First-principles data

CsAgH2I4 in I422; DFT (LDA); formation energy from the elements -0.56 eV/atom
Pb2(C2O4)Br2 in C2/m; r2SCAN+rVV10; effective mass of electrons along the crystallographic b axis 1.5 mₑ; electron effective mass along [100] 3.4 mₑ
BiTeF in No. 186; SOGGA; formation energy from the elements -1.09 eV/atom
NiCu5Zn2 in No. 55; DFT-r2SCAN; hyperbolic bandwidth 0.00 eV; average interband ε₂ between 800 and 2500 nm 39
Au2MoO4(CO2) in No. 120; r2SCAN+rVV10; magnetization M 0.00 μB/atom
CrZn7 in No. 225; DFT-r2SCAN; maximum spin moment within an atomic sphere 3.15 μ_B
SnSe(100) [Pnma]/TlInTe2(100) [I4/mcm] interface; r2SCAN+rVV10 with HSE06 band edges; valence-band offset (SnSe minus TlInTe2) 0.65 eV; conduction-band offset (SnSe minus TlInTe2) 0.72 eV
CsPuSe2 in No. 166; r2SCAN+rVV10; energy above the convex hull 0.0 meV/atom; cohesive energy of the solid 4.30 eV/atom; calculated density 6.58 g/cc; formation energy with SOC -1.810 eV/atom
HoFe2Si2 in No. 139; DFT-r2SCAN; unscreened Drude plasma energy 4.00 eV; lowest of the three principal unscreened plasma energies 3.52 eV; ħω of the lowest plasmon 17.13 eV; solar absorptivity of the opaque material 47 %; visible light transmittance of a 10 nm film 32 %; hyperbolic bandwidth 0.00 eV
Ga2AlP2As in No. 8, -0.8% [100] uniaxial strain; DFT-PBEsol; softest optical mode frequency at q = 0 (negative if unstable) 63.71 cm⁻¹; ε∞ (isotropic average) 10.51; long-wavelength refractive index n∞ averaged over polarisation directions 3.242
V3CrC in No. 12; DFT-r2SCAN; ħω_p 1.98 eV; rms electron group velocity at EF 2.27 ×10⁵ m/s; resistivity–mean free path product (ρλ) 30.9 ×10⁻¹⁶ Ω m²; lowest free-carrier plasma energy 1.74 eV; maximum Drude plasma frequency 2.27 eV; ρλ product along the best axis 25.3 ×10⁻¹⁶ Ω m²
Nd2MnO4 in No. 139; PBEsol+SOC; largest atomic spin magnetic moment 3.003 μ_B; maximum on-site orbital magnetic moment (absolute value) 2.273 μ_B